DFT results

| formula | space group | method | result |
|---|---|---|---|
| CdSe | R3m | DFT (PBEsol) | unit-cell volume (hexagonal axes) 1013 Å³; number of atoms in the cell 36 |
| MoV<sub>2</sub> | I4<sub>1</sub>/amd, No. 141 | hybrid DFT (HSE06) | unit-cell volume 167.0 Å³; number of atoms in the cell 12 |
| SmEuIr<sub>4</sub> | F-43m, No. 216 | DFT (r2SCAN) | unit-cell volume (Z = 4) 439.7 Å³ |
| Al<sub>2</sub>TaNbO<sub>8</sub> | Cm, No. 8 | MACE-MPA-0 (machine-learned potential) | unit-cell volume (24 atoms) 293.8 Å³ |
| Ta<sub>2</sub>In<sub>2</sub>CS<sub>2</sub> | R-3m, No. 166 | vdW-DF3-opt2 | unit-cell volume (hexagonal axes) 390.8 Å³; number of formula units Z 3 |
| Ca<sub>2</sub>Rh | I4/mmm, No. 139 | HISS | unit-cell volume (Z = 2) 164.7 Å³ |
| ferroelectric LN | R3c, No. 161 | hybrid DFT (HSE06) | unit-cell volume (hexagonal axes) 315.8 Å³; number of atoms in the cell 30; volume per atom 10.53 Å³ |
| Y2TeS | P63/mmc | DFT (LDA) | unit-cell volume 185.5 Å³; number of formula units Z 2 |
| La4Ga4H | Cm | DFT (r2SCAN) | unit-cell volume 451.3 Å³; number of formula units Z 2; volume per atom 25.07 Å³ |
| weberite-type La3TaO7 | Cmcm | N12 | unit-cell volume (Z = 4) 644.5 Å³; volume per atom 14.65 Å³ |
| MnAu<sub>3</sub>B | Pmmn, No. 59 | DFT (r2SCAN) | unit-cell volume 281.0 Å³; number of formula units Z 4; volume per atom 14.05 Å³ |
| Na2CdH4 | Pbam | DFT (r2SCAN) | unit-cell volume (Z = 2) 177.8 Å³ |
| cubic perovskite barium titanium oxide | - | PET-OMat-S (machine-learned potential) | unit-cell volume (Z = 1) 65.61 Å³ |
| Ag<sub>16</sub>Sn<sub>7</sub>TcTe<sub>8</sub>S<sub>16</sub> | Fmm2, No. 42 | r²SCAN+rVV10 | unit-cell volume 5067 Å³; number of atoms in the cell 192 |
| MnHg<sub>2</sub>In<sub>4</sub>Sn<sub>2</sub> | C2/m, No. 12 | DFT (r2SCAN) | unit-cell volume 465.8 Å³; number of formula units Z 2 |
| TlSrPS4 | Pnma | r²SCAN+rVV10 | unit-cell volume (28 atoms) 710.4 Å³; volume per atom 25.37 Å³ |
| nickel diphosphide (NiP<sub>2</sub>) | Pnnm, No. 58 | DFT (PBEsol) | unit-cell volume 80.59 Å³; number of formula units Z 2; volume per atom 13.43 Å³ |
| CsCl-type YZn | - | DFT (LDA) | unit-cell volume (Z = 1) 41.81 Å³ |
| Cu<sub>2</sub>CdGeSe<sub>2</sub>Te<sub>2</sub> | Fmm2, No. 42 | PET-OMAD-S (machine-learned potential) | unit-cell volume (32 atoms) 808.6 Å³ |
| NaCl-type lutetium mononitride | - | hybrid DFT (HSE06) | unit-cell volume 108.6 Å³; number of atoms in the cell 8 |
| TaBeZn | Imma, No. 74 | DFT (r2SCAN) | unit-cell volume 156.0 Å³; number of atoms in the cell 12; volume per atom 13.00 Å³ |
| Ga<sub>5</sub>P<sub>2</sub>As<sub>2</sub>Sb | R3m, No. 160 | DFT (PBE) | unit-cell volume (hexagonal axes) 712.4 Å³; number of formula units Z 3 |
| BSc<sub>3</sub>N<sub>4</sub> | Imm2, No. 44 | DFT (r2SCAN) | unit-cell volume (Z = 2) 198.6 Å³ |
| AgIn | P-3m1, No. 164 | DFT (PBE) | unit-cell volume 87.96 Å³; number of atoms in the cell 4 |